| Crystal | Symmetry | Case | Functional | Remark | Transition level below conduction band (+1/0) [eV] |
|---|---|---|---|---|---|
| bixbyite In₂O₃ | Ia3̄ | F(O) defect | r2SCAN with HSE06 band edges | further charges may be stable; Its formation energy is below zero at every Fermi level, so either the crystal takes up this defect in bulk, or a competing phase that would limit it isn't listed | 0.03 |